r2SCAN+rVV10 run on ZrScTe4 (P2/m, no. 10) finished: elastic constant C11 = 41.2 GPa, elastic constant C12 = 17.3 GPa, elastic constant C13 = 17.5 GPa, elastic constant C22 = 63.0 GPa, elastic constant C23 = 18.1 GPa, elastic constant C33 = 64.3 GPa
DFT (r2SCAN) run on AgScS2 (R3m) (remark: elastically unstable) finished: elastic constant C11 = 135 GPa, elastic constant C12 = 50.4 GPa, elastic constant C13 = 49.5 GPa, elastic constant C33 = 127 GPa, elastic constant C44 = -22.0 GPa, elastic constant C14 = -2.9 GPa
r2SCAN+rVV10 run on WTeSe (C2/m, no. 12) finished: elastic constant C11 = 37.3 GPa, elastic constant C12 = 27.8 GPa, elastic constant C13 = 36.6 GPa, elastic constant C22 = 129 GPa, elastic constant C23 = 46.8 GPa, elastic constant C33 = 146 GPa
r2SCAN+rVV10 run on MgCdTe2 (Pm) finished: elastic constant C46 = -2.4 GPa
r2SCAN+rVV10 run on BiSrSe3 (C2/m, no. 12) finished: elastic constant C46 = 2.3 GPa
r2SCAN+rVV10 run on GaIn2YS6 (C2/c, no. 15) finished: elastic constant C11 = 71.8 GPa, elastic constant C12 = 27.2 GPa, elastic constant C13 = 25.0 GPa, elastic constant C22 = 60.5 GPa, elastic constant C23 = 33.8 GPa, elastic constant C33 = 58.1 GPa
r2SCAN+U and HSE06 run on TiCr2MnO6 (R3, no. 146) finished: elastic constant C15 = 2.5 GPa
DFT (r2SCAN) run on Nb3Ta2Ti2 (C2/m, no. 12) finished: elastic constant C44 = 43.6 GPa, elastic constant C55 = 28.7 GPa, elastic constant C66 = 10.4 GPa, elastic constant C15 = -0.9 GPa, elastic constant C25 = 2.9 GPa, elastic constant C35 = -2.0 GPa
DFT (r2SCAN) run on Ba2CuGe3 (Fmmm) finished: elastic constant C11 = 119 GPa, elastic constant C12 = 22.1 GPa, elastic constant C13 = 26.9 GPa, elastic constant C22 = 92.9 GPa, elastic constant C23 = 21.1 GPa, elastic constant C33 = 122 GPa
DFT (r2SCAN) run on In8PdCa2 (P4/mmm, no. 123) finished: elastic constant C11 = 88.9 GPa, elastic constant C12 = 29.5 GPa, elastic constant C13 = 36.0 GPa, elastic constant C33 = 81.8 GPa, elastic constant C44 = 28.0 GPa, elastic constant C66 = 22.8 GPa
r2SCAN+rVV10 run on Cu3Rb2CsAs2 (R-3m, no. 166) finished: elastic constant C11 = 42.3 GPa, elastic constant C12 = 14.8 GPa, elastic constant C13 = 20.7 GPa, elastic constant C33 = 47.1 GPa, elastic constant C44 = 16.7 GPa, elastic constant C14 = -8.0 GPa
r2SCAN+rVV10 run on GaKSe2 (C2/c, no. 15) finished: elastic constant C44 = 8.7 GPa, elastic constant C55 = 8.7 GPa, elastic constant C66 = 28.6 GPa, elastic constant C15 = 0.1 GPa, elastic constant C25 = 0.1 GPa, elastic constant C35 = 0.0 GPa
DFT (r2SCAN) run on PtNi6Ca3C2 (R-3m, no. 166) finished: elastic constant C11 = 206 GPa, elastic constant C12 = 106 GPa, elastic constant C13 = 66.9 GPa, elastic constant C33 = 257 GPa, elastic constant C44 = 49.2 GPa, elastic constant C14 = 6.2 GPa
r2SCAN+rVV10 run on MnSr2Te3 (Pnma, no. 62) finished: elastic constant C11 = 51.6 GPa, elastic constant C12 = 25.3 GPa, elastic constant C13 = 27.8 GPa, elastic constant C22 = 65.7 GPa, elastic constant C23 = 21.6 GPa, elastic constant C33 = 58.7 GPa
DFT (r2SCAN) run on RuMg2Ag3O6 (C2/m, no. 12) (remark: elastically unstable) finished: elastic constant C44 = -59.0 GPa, elastic constant C55 = 8.1 GPa, elastic constant C66 = 67.5 GPa, elastic constant C15 = -5.0 GPa, elastic constant C25 = -0.1 GPa, elastic constant C35 = -13.5 GPa
DFT (r2SCAN) run on Al16Co3Y4 (P4/mmm, no. 123) finished: elastic constant C11 = 193 GPa, elastic constant C12 = 63.1 GPa, elastic constant C13 = 40.4 GPa, elastic constant C33 = 210 GPa, elastic constant C44 = 67.7 GPa, elastic constant C66 = 90.6 GPa
DFT (r2SCAN) run on MoBi6O12 (R-3, no. 148) finished: elastic constant C15 = -5.9 GPa
DFT (r2SCAN) run on Ni2Co3 (P4/mmm, no. 123) finished: elastic constant C11 = 441 GPa, elastic constant C12 = 58.4 GPa, elastic constant C13 = 161 GPa, elastic constant C33 = 331 GPa, elastic constant C44 = 142 GPa, elastic constant C66 = 29.3 GPa
DFT (r2SCAN) run on CuPdS2 (Pmna) finished: elastic constant C11 = 222 GPa, elastic constant C12 = 81.0 GPa, elastic constant C13 = 86.5 GPa, elastic constant C22 = 89.4 GPa, elastic constant C23 = 85.7 GPa, elastic constant C33 = 104 GPa
DFT (r2SCAN) run on CaSi7N10 (Pc, no. 7) finished: elastic constant C44 = 92.4 GPa, elastic constant C55 = 94.3 GPa, elastic constant C66 = 112 GPa, elastic constant C15 = -26.1 GPa, elastic constant C25 = -12.2 GPa, elastic constant C35 = -20.0 GPa
DFT (r2SCAN) run on Au2PtPdSr8 (P2/m, no. 10) finished: elastic constant C44 = 13.4 GPa, elastic constant C55 = 16.2 GPa, elastic constant C66 = 10.1 GPa, elastic constant C15 = 0.0 GPa, elastic constant C25 = -0.2 GPa, elastic constant C35 = -0.1 GPa
DFT (r2SCAN) run on Nb2MoAu (P4/mmm) finished: elastic constant C11 = 285 GPa, elastic constant C12 = 173 GPa, elastic constant C13 = 170 GPa, elastic constant C33 = 236 GPa, elastic constant C44 = 61.2 GPa, elastic constant C66 = 61.5 GPa
DFT (r2SCAN) run on NbHf4N4 (I4/m, no. 87) finished: elastic constant C16 = 9.6 GPa
DFT (r2SCAN) run on Sc2La3 (R-3m, no. 166) finished: elastic constant C11 = 61.9 GPa, elastic constant C12 = 14.7 GPa, elastic constant C13 = 13.2 GPa, elastic constant C33 = 69.6 GPa, elastic constant C44 = 20.8 GPa, elastic constant C14 = -12.1 GPa